DFT results

With GFN1-xTB (tight binding), we obtain for Ga₃AlN₄ (gallium aluminum nitride) (Cm, no. 8) a conventional cell volume of 225.3 Å³ and a number of atoms in the cell of 16.
With DFT-HSE06, we obtain for SrO (P42/mnm) a conventional cell volume of 180.5 Å³, a number of atoms in the cell of 8 and a volume per atom of 22.56 Å³.
Calculations on HgZn₅S₆ (mercury zinc sulfide) (P3m1, no. 156) with DFT-r2SCAN yield a unit cell volume of 246.4 Å³ and a number of formula units Z of 1.
Calculations on In₄Te₃S (Cmmm, no. 65) with DFT-PBE yield a conventional cell volume of 1032 Å³ and a number of formula units Z of 4.
Calculations on modified-fluorite ruthenium oxide with MACE-MPA-0 (machine-learned potential) yield a cell volume (12 atoms) of 120.3 Å³ and a volume per atom of 10.03 Å³.
Calculations on Hf₃CrMn₂Si₆ (hafnium chromium manganese silicide) (Immm, no. 71) with DFT-PBE yield a conventional cell volume of 694.1 Å³ and a number of formula units Z of 4.
Calculations on InSr₂O₃H (I4mm, no. 107) with DFT-r2SCAN yield a cell volume V (Z = 2) of 219.2 Å³.
With DFT-PBE, we obtain for cadmium germanium nitride (CdGeN₂) (P3m1, no. 156) a volume of the conventional unit cell of 56.21 Å³ and a number of atoms in the cell of 4.
With DFT-r2SCAN, we obtain for boron orthophosphate (BPO₄) (P1, no. 1) a conventional cell volume (Z = 3) of 187.7 Å³.
With MACE-MPA-0 (machine-learned potential), we obtain for Co₄Sb₄Te₃S (P1, no. 1) a unit cell volume of 242.3 Å³ and a number of formula units Z of 1.
With r²SCAN+SOC, we obtain for ZrTiTa₂Si₂ (zirconium titanium tantalum silicide) (P4mm, no. 99) a cell volume of 104.2 Å³ and a number of atoms in the cell of 6.
Calculations on MgSnTe2 (R-3m) with WC yield a volume of the unit cell (hexagonal axes) of 350.5 Å³ and a number of formula units Z of 3.
With DFT-r2SCAN, we obtain for NaBe2(BO3)F2 (P21) a volume of the conventional unit cell (Z = 2) of 182.7 Å³ and a volume per atom of 10.15 Å³.
With PW91, we obtain for Pb2SSe (R-3m) a volume of the unit cell (hexagonal axes) of 347.3 Å³, a number of formula units Z of 3 and a volume per atom of 28.94 Å³.
Calculations on Zn4SSe2Te (R3m) with DFT-HSE06 yield a cell volume (hexagonal axes) of 569.6 Å³ and a number of formula units Z of 3.
Calculations on BaCu₂Te₂ (barium copper telluride) (I4/mmm, no. 139) with DFT-HSE06 yield a volume of the unit cell of 260.5 Å³, a number of formula units Z of 2 and a volume per atom of 26.05 Å³.